Simulation summary

L21 Co2MnAl / DFT (r2SCAN) / average frequency weighted by the Co partial VDOS 222 cm^-1 / average frequency weighted by the Mn partial VDOS 246 cm^-1 / average frequency weighted by the Al partial VDOS 327 cm^-1
cesium neptunium fluoride Cs4NpF10 (space group I4/m) / DFT (r2SCAN) / ΔHf -3.12 eV per atom
CsCuF6 (space group R-3m) / DFT (r2SCAN) / formation energy relative to the convex hull 35 meV per atom / cohesive energy Ec 2.87 eV per atom / ρ 3.81 g/cm^3
AgCuCdSiTe4 (space group I-4), promethium substituting for cadmium (Pm_Cd) / r2SCAN+rVV10 with HSE06 band edges (remark: 4f levels left out) / trap level Et − Ev (+/0) 1.11 eV / trap depth Ec − Et (+/0) 0.05 eV
SrMg2Pd (space group Cmcm) / DFT (r2SCAN) / ħω_max 32 meV
intermetallic BaMgRuIn2 (space group P4/mmm) / DFT (r2SCAN) / indium 5p occupation number per atom 2.4 / centre of gravity of the occupied In 5p states with respect to the Fermi energy -2.16 eV
sodium hafnium selenide Na2HfSe3 (space group C2/m) / DFT (r2SCAN) / me* (13° from [101]) 0.56 m_e / electron m* (∥ b) 0.78 m_e / me* (10° from [10−1]) 1.2 m_e
tin vanadium chloride SnV2Cl6 (space group C2/m) / hybrid DFT (HSE06) / max. abs. magnetic moment per V atom (within atomic spheres) 2.50 μ_B